| compound | symmetry | functional | result |
|---|---|---|---|
| Ga₂V₃O₈ | C2/c | HSE | theoretical minimum vertical gap between the valence and conduction bands 2.00 eV |
| Ruddlesden-Popper Ba₂ZrS₄ | - | r2SCAN+rVV10 | theoretical minimum vertical gap between the valence and conduction bands 1.04 eV |
| (H3O)2TiF6 | P41212 | HSE | theoretical minimum vertical gap between the valence and conduction bands 7.14 eV |
| InGaTeSe | P6₃mc | HSEsol | theoretical minimum vertical gap between the valence and conduction bands 1.26 eV; calculated density 5.42 g/cc; signed distance to the hull of all other phases (positive above) 34 meV atom⁻¹ |
| C₁₁H₁₁N₃S₂ | P-1 | HSE | theoretical minimum vertical gap between the valence and conduction bands 3.76 eV; theoretical electronic band gap Eg with SOC included 3.68 eV |
| Pb4HfTi3O16 | P2/c | HSE | theoretical minimum vertical gap between the valence and conduction bands 2.33 eV; theoretical electronic band gap Eg with SOC included 2.33 eV |
| KNa₄BiO₅ | C2/m | HSE | theoretical minimum vertical gap between the valence and conduction bands 2.47 eV; theoretical electronic band gap Eg with SOC included 2.35 eV; theoretical minimum direct band gap with spin-orbit coupling 2.49 eV |
| NaB₁₂CP | Ima2 | HSE | theoretical minimum vertical gap between the valence and conduction bands 3.83 eV; theoretical electronic band gap Eg with SOC included 3.40 eV |